DFT results

We ran SevenNet-l3i5 (machine-learned potential) on ZrMo3Ga2C2 in No. 156 and found that its bulk modulus is 157 GPa.
We ran r²SCAN+rVV10 on Sr2ZrTe4 in No. 55 and found that its bulk modulus is 38 GPa.